With PBEsol, we obtain for WCo2 in C2/m, no. 12 a cell volume of 141.3 Å³ and a number of atoms in the cell of 12.

Calculations on Rh4Ge3Sb in Pm with r2SCAN yield a cell volume V of 128.6 Å³, a number of formula units Z of 1 and a volume per atom of 16.07 Å³.